Computed values

crystal	symmetry	functional	remark	formation energy [eV/atom]
ordered Sn₀.₅Ge₀.₅AlO₃	R3	DFT (PBE)	-	-1.96
HfCuGe	I4/mmm	r2SCAN meta-GGA	-	-0.55
LiSc₂Ir	P4/mmm	DFT (PBEsol)	-	-0.46
NaZnNi₂O₄	C2/m	r2SCAN meta-GGA	-	-1.36
aurivilliusite (Hg₂OI)	-	MACE-MPA-0 (machine-learned potential)	doubtful: it includes the strain energy of another functional's geometry	-0.39
Lu₂(CN₂)₃	P6/mmm	r²SCAN+D3	-	-0.90
Mn₂PtBe₂	Cmmm	r²SCAN+rVV10	-	-0.33
omega-phase Ti	-	r2SCAN meta-GGA	-	0.00
LiMgPdCd	F4̄3m	DFT (PBE)	-	-0.46
Ruddlesden–Popper Ba₃Zr₂O₇	-	HSE06 hybrid DFT	-	-3.29
Y(SeH)Se	P2₁/m	r2SCAN meta-GGA	-	-1.35
NaAs₄O₆Cl	P6/mmm	r²SCAN+rVV10	-	-1.40